Calculated properties

At the DFT-r2SCAN level, the Ba<sub>2</sub>CaO<sub>6</sub>Ru(1 1 1) surface (No. 225) (terminated by half a layer of Ca, with Ba beneath) shows a surface energy σ of 1.11 J m-2. At the DFT-PBEsol level, the Na<sub>2</sub>PPd(1 0 0) surface (No. 63) shows a surface energy σ of 0.37 J m-2. At the DFT (LDA) level, the B1 CeN(2 1 0) surface shows a surface energy σ of 1.62 J m-2. At the DFT (LDA) level, the BrCaI<sub>2</sub>K(0 1 0) surface (No. 11) (film thickness 4.6 Å) (remark: doubtful: it includes the strain energy of another functional's geometry) shows a surface energy σ of 0.24 J m-2. At the HSEsol level, the Cd<sub>2</sub>Hg<sub>2</sub>MgS<sub>5</sub>(1 0 0) surface (No. 44) (film thickness 4.1 Å) (remark: doubtful: it includes the strain energy of another functional's geometry) shows a surface energy σ of 0.34 J m-2. At the PBEsol+SOC level, the RhTa(1 0 0) surface (No. 51) (film thickness 20.4 Å) shows a surface energy σ of 2.54 J m-2. At the DFT-PBEsol level, the BCo(1 1 0) surface (No. 62) (film thickness 6.5 Å) shows a surface energy σ of 3.15 J m-2. According to DFT-r2SCAN, the Mn<sub>3</sub>Ta(11-20) surface (No. 156) has a surface energy σ of 2.22 J m-2. At the DFT-r2SCAN level, the H<sub>4</sub>LiPd<sub>3</sub>(1 1 0) surface (No. 66) shows a surface energy σ of 0.85 J m-2. At the DFT-r2SCAN level, the KNaTeO₃·3H₂O (101̄0) surface (P31c, No. 159) (terminated by a half layer of Te₂O₂, with H beneath) shows a surface energy σ of 0.28 J m-2. At the DFT-r2SCAN level, the (010) surface of LaRhSn2 (Cmcm) (ending in Sn over La) shows a surface energy σ of 1.10 J m-2. At the r2SCAN+rVV10 level, the S<sub>2</sub>Sc<sub>2</sub>Te(1 0 3) surface (No. 71) shows a surface energy σ of 0.63 J m-2. At the DFT-r2SCAN level, the Ca<sub>2</sub>Ni<sub>3</sub>O<sub>8</sub>(1 1 0) surface (No. 12) (nonmagnetic calculation) (remark: may be polar) shows a surface energy σ of 1.52 J m-2. At the DFT-r2SCAN level, the A15 InNb<sub>3</sub>(1 0 0) surface shows a surface energy σ of 1.98 J m-2. According to DFT-r2SCAN, the (102) surface of NiCuAl4 (P4/mmm) (no spin) has a surface energy σ of 1.52 J m-2. According to DFT-r2SCAN, the orthorhombic O<sub>2</sub>W(1 0 1) surface (No. 62) has a surface energy σ of 1.75 J m-2. At the DFT-r2SCAN level, the M-type GdO<sub>4</sub>Ta(0 1 0) surface (No. 15) (terminated by 2 O, with Gd beneath) shows a surface energy σ of 0.79 J m-2. According to r2SCAN+SOC, the Cu<sub>4</sub>Pd<sub>7</sub>Ti(10-10) surface (No. 164) (film thickness 3.7 Å) (remark: doubtful: it includes the strain energy of another functional's geometry) has a surface energy σ of 1.80 J m-2. At the HISS level, the NiPd<sub>5</sub>(1 0 1) surface (No. 123) (film thickness 5.3 Å) (remark: doubtful: it includes the strain energy of another functional's geometry) shows a surface energy σ of 1.48 J m-2. At the DFT-r2SCAN level, the CsMoN<sub>2</sub>(1 1 0) surface (No. 57) (remark: perhaps lowered by a distortion) shows a surface energy σ of 0.56 J m-2. At the DFT-r2SCAN level, the Cs<sub>2</sub>MgSnTe<sub>4</sub>(1 0 0) surface (No. 121) (film thickness 4.5 Å) shows a surface energy σ of 0.19 J m-2. According to DFT-r2SCAN, the NPW(0001) surface (No. 186) (remark: may be polar) has a surface energy σ of 1.98 J m-2. According to CHGNet 0.3.0 (machine-learned potential), the (110) surface of LaPt (Fm-3m) (4.2 Å film) has a surface energy σ of 0.69 J m-2. At the r2SCAN+rVV10 level, the (010) surface of Ba2SiTe4 (P21/m) (ending in Te over Ba2SiTe2) shows a surface energy σ of 0.37 J m-2.